Simulation summary

Q: What does r²SCAN+U give for CoTi2O2(PO4)2 in P21/c?
A: The electron occupation of the 3d subshell per cobalt atom is 7.2, the occupied Co 3d band centre relative to the VBM is -2.25 eV, the electron occupation of the 3d subshell per titanium atom is 1.9, the occupied Ti 3d band centre relative to the VBM is -3.69 eV, the electron occupation of the 3p subshell per phosphorus atom is 1.0 and the occupied P 3p band centre relative to the VBM is -5.93 eV.

Task: estimate the r²SCAN result for CoNi12Al3 in P4/mmm.
Answer: electron occupation of the 3d subshell per cobalt atom 7.7, mean energy of the filled cobalt 3d states measured from the Fermi level -3.02 eV, electron occupation of the 3d subshell per nickel atom 8.8, mean energy of the filled nickel 3d states measured from the Fermi level -2.19 eV, electron occupation of the 3p subshell per aluminum atom 2.4 and mean energy of the filled aluminum 3p states measured from the Fermi level -4.40 eV

Task: estimate the r²SCAN+rVV10 result for Ba2LaAl2Sb4 in C2/m.
Answer: electron occupation of the 5s subshell per antimony atom 1.6, mean energy of the filled antimony 5s states measured from the Fermi level -9.81 eV, electron occupation of the 5p subshell per antimony atom 4.0 and mean energy of the filled antimony 5p states measured from the Fermi level -3.06 eV

Task: estimate the r²SCAN result for Mg2In9Bi in P4/mmm.
Answer: electron occupation of the 5s subshell per indium atom 1.3, mean energy of the filled indium 5s states measured from the Fermi level -4.78 eV, electron occupation of the 5p subshell per indium atom 2.0, mean energy of the filled indium 5p states measured from the Fermi level -3.46 eV, electron occupation of the 6s subshell per bismuth atom 1.8 and mean energy of the filled bismuth 6s states measured from the Fermi level -10.70 eV

Task: estimate the r²SCAN+rVV10 result for C8H14CdCl2N6O2 in P-1.
Answer: electron occupation of the 4d subshell per cadmium atom 10, occupied Cd 4d band centre relative to the VBM -6.62 eV, electron occupation of the 2p subshell per carbon atom 2.4, occupied C 2p band centre relative to the VBM -5.51 eV, electron occupation of the 2p subshell per oxygen atom 4.7 and occupied O 2p band centre relative to the VBM -2.94 eV

Task: estimate the r²SCAN+rVV10 result for NaInHfCl6 in P-31c.
Answer: electron occupation of the 5s subshell per indium atom 1.9, occupied In 5s band centre relative to the VBM -1.91 eV, electron occupation of the 5p subshell per indium atom 0.7, electron occupation of the 5d subshell per hafnium atom 2.4, electron occupation of the 3p subshell per chlorine atom 5.4 and occupied Cl 3p band centre relative to the VBM -3.01 eV

Task: estimate the r²SCAN result for BaTaTeO6 in P-31c.
Answer: electron occupation of the 5p subshell per barium atom 5.9, mean energy of the filled barium 5p states measured from the Fermi level -12.94 eV, electron occupation of the 5d subshell per tantalum atom 2.3, mean energy of the filled tantalum 5d states measured from the Fermi level -5.92 eV, electron occupation of the 5s subshell per tellurium atom 1.2 and mean energy of the filled tellurium 5s states measured from the Fermi level -9.68 eV

Q: What does r²SCAN give for VMo7 in P4/mmm?
A: The electron occupation of the 3d subshell per vanadium atom is 3.8, the mean energy of the filled vanadium 3d states measured from the Fermi level is -1.92 eV, the electron occupation of the 4d subshell per molybdenum atom is 5.2 and the mean energy of the filled molybdenum 4d states measured from the Fermi level is -2.81 eV.